DFT results

compound	space group	case	theory	remark	result
ordered Si3.5Ge1.5C2	#1	P incorporated on the C sublattice (P(C)) (site 1 of 4), 1 in 8	hybrid DFT (HSE06)	doubtful: the cell isn't fully relaxed	near-Fermi-level density of states (DOS, window half-width ≈ 0.4 eV) 0.142 states/eV per atom
K2HfWO6	#225	-	PET-MAD-S 1.6 (machine-learned potential)	-	minimum optical phonon frequency ω_min at the Γ point (imaginary modes negative) 124.1 cm^-1; mean phonon thermal conductivity κph at a temperature of 300 K 10.40 W/m·K; average κL at 300 K (isotopically pure) 10.49 W/m·K
LiLuOSe	P4/nmm	-	r2SCAN shifted to the HSE06 gap	-	refractive index perpendicular to the c axis at 589 nm 2.42; index of refraction along c at a wavelength of 589 nm 2.29
Li3Zn2Be2Al3S10	#122	-	DFT (r2SCAN)	-	vertical energy gap from the conduction band edge to the next band up 0.29 eV; smallest energy separation to the next band among states near the valence band maximum 0.00 eV; hole effective mass in the lightest direction 1.40 m₀; largest principal effective mass of holes 1.42 m₀; abs(Ev↑ − Ev↓) 0.00 eV; energy separation between the highest and second-highest valence bands at the VBM k-point 0.08 eV
zinc-blende SiC	-	Mg at an interstitial site (Mg(i))	r2SCAN with HSE06 band edges	further charges may be stable	charge-state transition level (2+/+) referenced to the VBM 2.06 eV; charge-state transition level (2+/+) under the CBM 0.17 eV; charge-state transition level (+/0) under the CBM 0.04 eV
PdAu2O4	#130	-	DFT (r2SCAN)	-	rms vibrational amplitude of palladium along a single axis at T = 0 K 0.031 Å; rms vibrational amplitude of gold along a single axis at T = 0 K 0.027 Å; rms vibrational amplitude of oxygen along a single axis at T = 0 K 0.055 Å
BaTiP2O8	#164	-	SOGGA11	-	heat of formation -2.52 eV atom⁻¹
y-Y2Si2O7	-	Si self-interstitial (Si(i))	r2SCAN with HSE06 band edges	-	number of unpaired electrons in the -4 charge state 0.00
Sm3NS3	#62	-	DFT (r2SCAN)	-	average partial charge on samarium by Bader partitioning 1.94 e; average partial charge on nitrogen by Bader partitioning -1.72 e; average partial charge on sulfur by Bader partitioning -1.37 e
VCrMn2	#123	-	DFT (r2SCAN)	-	mean Bader atomic volume of vanadium 12.0 Å³; mean Bader atomic volume of chromium 13.7 Å³; mean Bader atomic volume of manganese 14.8 Å³
Ta2CrRu	#123	-	DFT (r2SCAN)	-	minimum optical phonon frequency ω_min at the Γ point (imaginary modes negative) 100.8 cm^-1
Li2CaNpCl8	#2	-	hybrid DFT (HSE06)	-	theoretical lowest direct bandgap 3.56 eV
Mn2Co21B6	#225	at 600 K	DFT (r2SCAN)	metallic, and in good metals electrons carry most of the heat; the lattice part leaves out scattering by electrons, so may be too high	phononic part of the thermal conductivity 3.0 W/m·K; lattice thermal conductivity κl in the absence of isotopic disorder 3.0 W/m·K; κ_lat (grain size 100 nm) 2.5 W/m·K; phonon thermal diffusivity 0.73 mm²/s; CV/V 4.08 MJ/(m³ K); heat-capacity-weighted anharmonic linewidth-to-frequency ratio in percent 2.8
BaLu2O3	#164	-	HSEsol+SOC	-	bulk modulus B 74 GPa
Pt5SiBi	#123	-	DFT (r2SCAN)	-	R at λ = 450 nm 63 %; R at λ = 550 nm 63 %; R at λ = 633 nm 61 %; R at λ = 650 nm 61 %
RhAg2Ga8	C2/m	-	DFT (r2SCAN)	-	DOS at the Fermi level 0.27 per eV per atom